Simulation summary

- Na2YScSeS3 [Pm]: r2SCAN+D3(BJ) (remark: doubtful: it includes the strain energy of another functional's geometry) energy of mixing from Na2YScSe4 and Na2YScS4 in the P2/m structure 2.145 meV/atom